{"formula": "Sr3Hg6Cd5Te2", "sg": "R-3m", "xc": "r2SCAN+rVV10", "magnetization M [μ_B/atom]": 0.00}
{"formula": "Li5CrI8", "sg": "Cmmm", "xc": "r2SCAN+rVV10", "remark": "the magnetic order is undecided", "magnetization M [μ_B/atom]": 0.21}
{"formula": "Fe8N", "sg": "I4/mmm", "xc": "r²SCAN", "magnetization M [μ_B/atom]": 2.34, "experiment": "saturation moment per atom = 2.58 μB (α'', body-centred tetragonal, per Fe atom)"}
{"formula": "Er2Cr4O15", "sg": "P-3", "xc": "r2SCAN+U", "remark": "4f moments left out", "magnetization M [μ_B/atom]": 0.00}
{"formula": "Li2RhSi2", "sg": "I4_1/amd", "xc": "r²SCAN", "magnetization M [μ_B/atom]": 0.00}
{"formula": "GeSbI2", "sg": "P3m1", "xc": "r2SCAN+rVV10", "magnetization M [μ_B/atom]": 0.00}
{"formula": "Ti2Fe3Al2", "sg": "P6/mmm", "xc": "GGA-PBE", "magnetization M [μ_B/atom]": 0.27}
{"formula": "ScCoGa5", "sg": "P4/mmm", "xc": "r²SCAN", "magnetization M [μ_B/atom]": 0.00}